Task: estimate the PET-OMAD-S (machine-learned potential) result for tetragonal TiPtGe in P4/nmm ((001) biaxial strain, ε = +0.75%).
Answer: V/N 18.3 Å³ per atom

Task: estimate the r2SCAN meta-GGA result for bromine replacing sulfur in vysotskite (PdS) (1 out of 16).
Answer: energy of substitution 0.80 eV

Q: What does r2SCAN+rVV10 give for monoclinic Y4GeSb2Se in P2/m?
A: The 5s-projected electron count per Sb site in the occupied bands is 1.5, the Sb 5s-band center vs. E_F (occupied states) is -9.19 eV, the 5p-projected electron count per Sb site in the occupied bands is 3.9, the Sb 5p-band center vs. E_F (occupied states) is -2.27 eV, the 4p-projected electron count per Se site in the occupied bands is 4.7 and the Se 4p-band center vs. E_F (occupied states) is -4.32 eV.

Q: What does a thermal average over PBEsol's bands (fitted to HSE06's) give for MgGa2SiN4 in I-42m?
A: The electron conductivity effective mass (HSE06) is 0.300 mₑ.

Task: estimate the r2SCAN+rVV10 result for rhombohedral Ba3CaY3Te8 in R-3m.
Answer: 5p-projected electron count per Ba site in the occupied bands 6.0, Ba 5p-band center vs. E_F (occupied states) -14.58 eV, 4d-projected electron count per Y site in the occupied bands 1.9, 5s-projected electron count per Te site in the occupied bands 1.8, Te 5s-band center vs. E_F (occupied states) -11.62 eV and 5p-projected electron count per Te site in the occupied bands 5.0

Task: estimate the r2SCAN meta-GGA result for cubic Y4SiSe3 in Pm-3m.
Answer: intraband plasma frequency 4.34 eV, Fermi-surface rms average of v_F 7.48 ×10⁵ m/s and figure of merit ρ_0λ 19.9 ×10⁻¹⁶ Ω m²

Task: estimate the r2SCAN meta-GGA result for monoclinic Sr2Sn3O8 in C2/m (absolute temperature 300 K).
Answer: third- to second-order force ratio F_3/F_2 in percent at classical thermal displacements 15, 4ph percentage of the scattering rate of heat-carrying modes 3 and 100 × κ_C/(κ_P + κ_C) 3

Task: estimate the r2SCAN shifted to the HSE06 gap result for trigonal Cs3Mg2HgF9 in P-3m1.
Answer: n_∞ 1.58, high-frequency dielectric constant ε_∞ 2.49, refractive index n (λ = 589 nm) 1.59, static electronic birefringence 0.001, birefringence value (Δn) at λ = 589 nm 0.001 and Abbe's number 68

Task: estimate the vdW-DF2 result for AuF2 in Cmce (+2% uniaxial strain along [001], other dimensions held).
Answer: lowest ω_opt(Γ) (< 0 if imaginary) 75.32 cm⁻¹

Q: What does HSE06 with spin–orbit coupling give for holes in orthorhombic LiGaS2?
A: The thermoelectric power at 300 K and a carrier density of 1e+18 cm⁻³ is 518 uV/K, the thermoelectric power at 300 K and a carrier density of 1e+19 cm⁻³ is 324 uV/K, the thermoelectric power at 300 K and a carrier density of 1e+20 cm⁻³ is 159 uV/K and the thermoelectric power at 300 K and a carrier density of 1e+21 cm⁻³ is 68 uV/K.

Q: What does SevenNet-l3i5 (machine-learned potential) give for trigonal Rh2In2Sn in P-3m1 (+3% biaxial (0001) strain at constant perpendicular cell length)?
A: The lowest ω_opt(Γ) (< 0 if imaginary) is 67.02 cm⁻¹.

Q: What does r2SCAN meta-GGA give for cubic Ba2GdPaO6 in Fm-3m?
A: The VBM offset between the two spin channels is 0.39 eV and the onset of opposite-spin states above the bottom of the conduction band is 0.00 eV.

Task: estimate the r2SCAN meta-GGA result for antiperovskite Mn4N in Pm-3m (at 600 K).
Answer: third- to second-order force ratio F_3/F_2 in percent at classical thermal displacements 22, 4ph percentage of the scattering rate of heat-carrying modes 24 and 100 × κ_C/(κ_P + κ_C) 1

Task: estimate the r2SCAN meta-GGA result for monoclinic Sr3RuO6 in P2_1/c.
Answer: shear modulus 42 GPa

Q: What does HSE06 hybrid DFT give for pyrite-type MgSe2?
A: The E_form is -0.96 eV/atom.

Q: What does vdW-DF3-opt2 give for orthorhombic Pb2GeCdTe4 in Cmmm?
A: The calculated E_gap is 0.00 eV.

Task: estimate the r2SCAN+rVV10 shifted to the HSE06 gap result for rhombohedral GeSb2Se4 in R3m.
Answer: calculated blueshift of the absorption onset from the bandgap 0.01 eV, direct optical absorption onset E_onset at 10 μm⁻¹ 0.87 eV, absorption coefficient at 589 nm from direct transitions 72 per μm and photovoltaic efficiency limit of a 0.5 μm film from direct optical transitions 5.9 %

Q: What does r2SCAN meta-GGA give for tetragonal CuAg3Au4 in I4/mmm?
A: The DOS at the Fermi level is 0.26 per eV per atom.

Q: What does r2SCAN+U give for MgNiCo3O8 in R-3m?
A: The electron effective mass is 1.40 mₑ.

Task: estimate the DFT (PBEsol) result for Ge3Si in R3m.
Answer: lowest ω_opt(Γ) (< 0 if imaginary) 65.98 cm⁻¹, directionally averaged lattice thermal conductivity κ_L at 300 K 44.61 W/mK, phonon thermal conductivity κ_ph in the plane normal to c at 300 K 46.33 W/mK, κ_L,c(300 K) 41.18 W/mK and isotopically pure lattice thermal conductivity κ_pure at 300 K, averaged over x, y and z 50.94 W/mK

Task: estimate the r2SCAN meta-GGA result for orthorhombic Ti5Rh4Pd in Pmmm.
Answer: D_calc 8.43 g/cc

Task: estimate the r2SCAN meta-GGA result for tetragonal Li8CaZn4 in I4/mmm.
Answer: ρ_ph(300 K) along the best-conducting direction (r2SCAN, SOC-corrected where applicable) 8.12 μΩ·cm

Q: What does r2SCAN with HSE06 band edges give for Si on Al's site in BaAlNbO5 in C2/c (in the growth that favours it most) (remark: further charges may be stable)?
A: The formation energy with the Fermi level at midgap is -1.33 eV.

Q: What does r2SCAN meta-GGA give for cubic Co5PdSe8 in F-43m?
A: The D_calc is 6.84 g/cc.

Q: What does r2SCAN+U and HSE06 give for hexagonal Ca2V3O8 in P6_3?
A: The largest ω_LO among the polar modes is 788 cm⁻¹.

Task: estimate the r2SCAN+rVV10 result for triclinic C30H18N6O4S12 in P-1.
Answer: splitting of the top two valence bands 0.00 eV

Q: What does r2SCAN meta-GGA give for cubic YNi4In in F-43m?
A: The ω_p is 3.2 eV, the root-mean-square Fermi velocity is 0.29 ×10⁶ m/s, the total DOS at the Fermi level (both spins) is 0.68 per eV per atom, the electron–phonon coupling constant λ is 0.21, the transport EPC parameter is 0.24 and the λ_tr-weighted median phonon energy is 16 meV.

Q: What does r2SCAN meta-GGA give for monoclinic Y6NS5 in C2/m?
A: The E_form is -2.18 eV/atom.

Q: What does r2SCAN+rVV10 give for triclinic C8H8O3 in P-1?
A: The electron effective mass is 6.80 mₑ.

Task: estimate the r2SCAN meta-GGA result for cubic NbMnCo4 in F-43m.
Answer: E_form -0.13 eV/atom

Task: estimate the r2SCAN+U result for trigonal ZnFeIrO6 in P-31c.
Answer: lattice vibrational free energy at 50 K 67 meV per atom, lattice vibrational free energy at 100 K 65 meV per atom, lattice vibrational free energy at 200 K 57 meV per atom, lattice vibrational free energy at 298 K 41 meV per atom, lattice vibrational free energy at 600 K -44 meV per atom and lattice vibrational free energy at 1000 K -212 meV per atom

Q: What does r2SCAN meta-GGA give for tetragonal La2BiNF in I-4m2?
A: The volume-normalized absorption cross section of a small nanosphere in water (400–700 nm) is 7.5 μm²/μm³ and the volume-normalized absorption cross section of a small nanosphere in water (700–1350 nm) is 20 μm²/μm³.